Calculated properties

G₀W₀@r2SCAN run on Cu4Au3Al (space group Immm) finished: inelastic lifetime τ of 2 eV electrons in the G0W0 approximation = 14.4 fs, inelastic mean free path (IMFP) of 2 eV electrons from G₀W₀ = 18.1 nm, inelastic mean free path (IMFP) of 5 eV electrons from G₀W₀ = 3.4 nm, G0W0 quasiparticle lifetime of holes 2 eV below the Fermi level = 19.5 fs, G0W0 hole inelastic mean free path at 2 eV = 2.6 nm
G₀W₀@r2SCAN run on β-diniobium nitride finished: inelastic lifetime τ of 2 eV electrons in the G0W0 approximation = 7.4 fs, inelastic mean free path (IMFP) of 2 eV electrons from G₀W₀ = 2.4 nm, inelastic mean free path (IMFP) of 5 eV electrons from G₀W₀ = 0.4 nm, G0W0 quasiparticle lifetime of holes 2 eV below the Fermi level = 7.6 fs, G0W0 hole inelastic mean free path at 2 eV = 1.96 nm
G₀W₀@r2SCAN run on Pt3Cu (space group Cmmm) finished: inelastic lifetime τ of 2 eV electrons in the G0W0 approximation = 6.6 fs, inelastic mean free path (IMFP) of 2 eV electrons from G₀W₀ = 7.6 nm, inelastic mean free path (IMFP) of 5 eV electrons from G₀W₀ = 3.0 nm, G0W0 quasiparticle lifetime of holes 2 eV below the Fermi level = 2.2 fs, G0W0 hole inelastic mean free path at 2 eV = 0.7 nm
G₀W₀@r2SCAN run on titanium trialuminide (space group I4/mmm) finished: inelastic lifetime τ of 2 eV electrons in the G0W0 approximation = 6.2 fs, inelastic mean free path (IMFP) of 2 eV electrons from G₀W₀ = 1.4 nm, inelastic mean free path (IMFP) of 5 eV electrons from G₀W₀ = 0.8 nm, G0W0 quasiparticle lifetime of holes 2 eV below the Fermi level = 6.1 fs, G0W0 hole inelastic mean free path at 2 eV = 3.5 nm
G₀W₀@r2SCAN run on LaBiTe (space group P4/nmm), start: r²SCAN (remark: a lower bound) finished: inelastic lifetime τ of 2 eV electrons in the G0W0 approximation = 32.9 fs, inelastic mean free path (IMFP) of 2 eV electrons from G₀W₀ = 3.6 nm
G₀W₀@r2SCAN run on ScCoRu (space group Imma) finished: inelastic lifetime τ of 2 eV electrons in the G0W0 approximation = 5.8 fs, inelastic mean free path (IMFP) of 2 eV electrons from G₀W₀ = 1.3 nm, inelastic mean free path (IMFP) of 5 eV electrons from G₀W₀ = 0.5 nm, G0W0 quasiparticle lifetime of holes 2 eV below the Fermi level = 4.3 fs, G0W0 hole inelastic mean free path at 2 eV = 1.3 nm
G₀W₀@r2SCAN run on MnP-type PdGe (space group Pnma) finished: inelastic lifetime τ of 2 eV electrons in the G0W0 approximation = 10.7 fs, inelastic mean free path (IMFP) of 2 eV electrons from G₀W₀ = 8.8 nm, inelastic mean free path (IMFP) of 5 eV electrons from G₀W₀ = 1.5 nm, G0W0 quasiparticle lifetime of holes 2 eV below the Fermi level = 14.1 fs, G0W0 hole inelastic mean free path at 2 eV = 6.2 nm